Simulation summary

DFT-r2SCAN predicts that MgRh₂Al (Fm3̄m, no. 225) has a cell volume of 220.4 Å³, a number of atoms in the cell of 16 and a volume per atom of 13.78 Å³.

MACE-MPA-0 (machine-learned potential) gives GaAlO₃ (Pm3̄m, no. 221) a cell volume (Z = 1) of 51.13 Å³ and a volume per atom of 10.23 Å³.

DFT-r2SCAN gives KAu₃In₄ (Pnma, no. 62) a cell volume (Z = 4) of 825.0 Å³.

r2SCAN+U predicts that Pb₄Bi₃Fe₂Cr₃O₁₆ (Cm, no. 8) has a cell volume (Z = 2) of 831.0 Å³.

r2SCAN+rVV10 predicts that zinc germanium arsenide (Pmc2₁, no. 26) has a cell volume (8 atoms) of 178.1 Å³.

DFT-r2SCAN predicts that NaHg (Pm-3m) has a cell volume of 49.68 Å³, a number of atoms in the cell of 2 and a volume per atom of 24.84 Å³.

DFT-PBEsol predicts that ordered Ga₀.₂₅Al₀.₂₅In₀.₅Sb₀.₂₅As₀.₇₅ (Pmm2, no. 25) has a cell volume of 214.2 Å³ and a number of atoms in the cell of 8.

DFT-PBEsol predicts that Hf₃Nb₃Al₂C₄ (P3m1, no. 156) has a cell volume of 168.5 Å³ and a number of atoms in the cell of 12.

r2SCAN+rVV10 predicts that ordered ZnTe₀.₅S₀.₅ (I4/mmm, no. 139) has a cell volume (16 atoms) of 424.6 Å³ and a volume per atom of 26.54 Å³.

PET-OMat-S (machine-learned potential) gives LiNiAsO4 (I-4) a cell volume of 186.1 Å³ and a number of formula units Z of 2.

r2SCAN+U predicts that SrTiO2 (P4mm) has a cell volume of 238.4 Å³ and a number of atoms in the cell of 16.

DFT (LDA) predicts that ScInAlN3 (P3m1) has a cell volume of 62.78 Å³ and a number of formula units Z of 1.

DFT-HSE06 gives PbAuF₈ (P1̄, no. 2) a cell volume of 166.1 Å³ and a number of formula units Z of 1.

DFT-r2SCAN gives SrPtP (P6̄m2, no. 187) a cell volume of 66.03 Å³ and a number of formula units Z of 1.

DFT-PBE predicts that ZrSi₅Ge₆ (P3m1, no. 156) has a cell volume (12 atoms) of 276.2 Å³ and a volume per atom of 23.01 Å³.

DFT-PBEsol predicts that CeFeSi (P4/nmm, no. 129) has a cell volume of 104.7 Å³ and a number of atoms in the cell of 6.

r2SCAN+rVV10 predicts that NaScS2 (R-3m) has a cell volume (hexagonal axes) of 238.0 Å³ and a number of atoms in the cell of 12.

r2SCAN+rVV10 gives Fr₂NaGdI₆ (Fm3̄m, no. 225) a cell volume (Z = 4) of 1806 Å³ and a volume per atom of 45.16 Å³.

DFT-r2SCAN predicts that LaPd₄Zn (Cmmm, no. 65) has a cell volume of 217.0 Å³ and a number of atoms in the cell of 12.

DFT-PBEsol gives copper silver selenide (P6₃/mmc, no. 194) a cell volume of 102.3 Å³ and a number of formula units Z of 2.

DFT-PBEsol predicts that CdZnGa4O8 (F-43m) has a cell volume of 614.8 Å³, a number of formula units Z of 4 and a volume per atom of 10.98 Å³.

r2SCAN+D4 predicts that GaSiTe (R3̄m, no. 166) has a cell volume (hexagonal axes, Z = 6) of 481.1 Å³.

DFT-r2SCAN predicts that SrCrSnAs2 (I4mm) has a cell volume of 237.9 Å³ and a number of atoms in the cell of 10.

r2SCAN+U gives Ba₂Mn₂O₅ (Cmcm, no. 63) a cell volume of 528.8 Å³ and a number of atoms in the cell of 36.